DFT results

We ran r2SCAN on Co<sub>6</sub>Sn<sub>23</sub>Y<sub>7</sub> in #164 and found that its N(E<sub>F</sub>) with SOC is 0.26 per eV per atom.
When Au<sub>5</sub>Pd<sub>2</sub>Zn<sub>5</sub> in #12 is calculated with r2SCAN, the N(E<sub>F</sub>) with SOC is 0.27 per eV per atom.
When Ru<sub>2</sub>W in #12 is calculated with r2SCAN, the N(E<sub>F</sub>) with SOC is 0.70 per eV per atom and the cohesive energy including spin-orbit coupling is 6.58 eV/atom.
We ran r2SCAN on La2PdPt3Ga2 in P3m1 and found that its N(E<sub>F</sub>) with SOC is 0.45 per eV per atom.